{"compound": "Cu2HfTe3 (copper hafnium telluride)", "space_group": "P21/m", "method": "r²SCAN+rVV10", "energy above hull [meV/atom]": 19, "cohesive energy [eV/atom]": 4.27, "density [g/cm³]": 7.42, "formation energy with spin-orbit coupling [eV/atom]": -0.521}
{"compound": "β-Mn2GeO4", "method": "r²SCAN+U", "energy above hull [meV/atom]": 0.0, "density [g/cm³]": 5.11, "lab value": "density 5.13 g/cm³ (β, modified spinel, X-ray density, quenched from high pressure, X-ray diffraction)"}
{"compound": "TlDyTe2 (thallium dysprosium telluride)", "space_group": "R-3m", "method": "r²SCAN+rVV10", "remark": "4f levels left out", "energy above hull [meV/atom]": 0.0, "density [g/cm³]": 7.62, "formation energy with spin-orbit coupling [eV/atom]": -1.198, "lab value": "density 7.39 g/cm³ (α-NaFeO2 type, X-ray density)"}
{"compound": "Cs6PbCl8 (cesium lead chloride)", "space_group": "R-3", "method": "r²SCAN+rVV10", "energy above hull [meV/atom]": 29, "cohesive energy [eV/atom]": 3.36, "density [g/cm³]": 3.76, "formation energy with spin-orbit coupling [eV/atom]": -2.124}
{"compound": "Ca5MnN5 (calcium manganese nitride)", "space_group": "Pbcm", "method": "r²SCAN", "energy above hull [meV/atom]": 0.0, "cohesive energy [eV/atom]": 4.44, "density [g/cm³]": 3.26}
{"compound": "CaInVCl6", "space_group": "P312", "method": "r²SCAN+U+rVV10", "energy above hull [meV/atom]": 115, "density [g/cm³]": 2.70}
{"compound": "CsCmTe2", "space_group": "R-3m", "method": "r²SCAN+rVV10", "energy above hull [meV/atom]": 0.0, "cohesive energy [eV/atom]": 4.06, "density [g/cm³]": 6.55, "net moment [μB per formula unit]": 0.00, "formation energy with spin-orbit coupling [eV/atom]": -1.560}
{"compound": "NaC3H2O3N3·H2O", "space_group": "P-1", "method": "r²SCAN+rVV10", "energy above hull [meV/atom]": 5, "cohesive energy [eV/atom]": 4.88, "density [g/cm³]": 1.98}
{"compound": "Pb3ZrTi2O9", "space_group": "Cm", "method": "r²SCAN", "energy above hull [meV/atom]": 20, "cohesive energy [eV/atom]": 5.86, "density [g/cm³]": 7.83, "formation energy with spin-orbit coupling [eV/atom]": -2.526}
{"compound": "Rb2CdNiF6 (rubidium cadmium nickel fluoride)", "space_group": "Fm-3m", "method": "r²SCAN+U", "energy above hull [meV/atom]": 0.0, "density [g/cm³]": 4.98}
{"compound": "RbSr2PuO5 (rubidium strontium plutonium oxide)", "space_group": "Immm", "method": "r²SCAN+U", "energy above hull [meV/atom]": 17, "density [g/cm³]": 6.05}
{"compound": "CePaV2O8 (cerium protactinium vanadium oxide)", "space_group": "C2", "method": "r²SCAN+U", "energy above hull [meV/atom]": 69, "density [g/cm³]": 7.01}
{"compound": "YbHCl", "space_group": "P4/nmm", "method": "r²SCAN", "energy above hull [meV/atom]": 0.0, "cohesive energy [eV/atom]": 3.58, "density [g/cm³]": 7.17, "formation energy with spin-orbit coupling [eV/atom]": -1.665, "lab value": "density 6.875 g/cm³ (PbFCl type (matlockite), single crystal, X-ray density, single-crystal X-ray diffraction)"}
{"compound": "MnSnSbO6", "space_group": "C2/c", "method": "r²SCAN+U", "energy above hull [meV/atom]": 140, "density [g/cm³]": 6.31, "formation energy with spin-orbit coupling [eV/atom]": -1.728}
{"compound": "AgPu(SO4)2", "space_group": "C2/m", "method": "r²SCAN", "energy above hull [meV/atom]": 13, "cohesive energy [eV/atom]": 4.70, "density [g/cm³]": 5.26, "formation energy with spin-orbit coupling [eV/atom]": -1.786}
{"compound": "Sr2MnMoO6 (strontium manganese molybdenum oxide)", "space_group": "P21/c", "method": "r²SCAN+U", "energy above hull [meV/atom]": 0.0, "density [g/cm³]": 5.46, "lab value": "Sr2MnMoO6 ((NH4)3FeF6 type, Fm-3m): density 5.516 g/cm³ (X-ray density)"}
{"compound": "SrCa3Ag intermetallic", "space_group": "P21/m", "method": "r²SCAN", "energy above hull [meV/atom]": 53, "cohesive energy [eV/atom]": 2.27, "density [g/cm³]": 2.66}
{"compound": "MgIn2Se4 (magnesium indium selenide)", "space_group": "Fd-3m", "method": "r²SCAN+rVV10", "energy above hull [meV/atom]": 10, "cohesive energy [eV/atom]": 3.47, "density [g/cm³]": 5.26}
{"compound": "GeTe", "space_group": "Cmcm", "method": "r²SCAN+rVV10", "energy above hull [meV/atom]": 83, "cohesive energy [eV/atom]": 3.27, "density [g/cm³]": 6.02, "formation energy with spin-orbit coupling [eV/atom]": 0.023, "lab value": "GeTe (R3m): cohesive energy 589 kJ/mol, or 3.05 eV per atom (heats of formation), formation enthalpy -33.4 kJ/mol (298 K); GeTe (rhombohedral, R3m): density 6.19 g/cm³"}
{"compound": "KHgPuSe3 (potassium mercury plutonium selenide)", "space_group": "Cmcm", "method": "r²SCAN+rVV10", "energy above hull [meV/atom]": 14, "cohesive energy [eV/atom]": 3.54, "density [g/cm³]": 6.92, "formation energy with spin-orbit coupling [eV/atom]": -1.287}
{"compound": "AgSnVO5", "space_group": "C2/c", "method": "r²SCAN", "energy above hull [meV/atom]": 33, "cohesive energy [eV/atom]": 4.95, "density [g/cm³]": 5.50, "formation energy with spin-orbit coupling [eV/atom]": -1.822}
{"compound": "Cs3Sm3ZrS8 (cesium samarium zirconium sulfide)", "space_group": "R-3m", "method": "r²SCAN+rVV10", "remark": "4f levels left out", "energy above hull [meV/atom]": 18, "density [g/cm³]": 4.32}
{"compound": "CmBO3", "space_group": "Pnma", "method": "r²SCAN", "energy above hull [meV/atom]": 7, "cohesive energy [eV/atom]": 6.88, "density [g/cm³]": 8.74, "net moment [μB per formula unit]": 0.00, "formation energy with spin-orbit coupling [eV/atom]": -3.160}
{"compound": "Rb2AcBiSe4 (rubidium actinium bismuth selenide)", "space_group": "P2/m", "method": "r²SCAN+rVV10", "energy above hull [meV/atom]": 11, "cohesive energy [eV/atom]": 3.85, "density [g/cm³]": 5.67, "formation energy with spin-orbit coupling [eV/atom]": -1.454}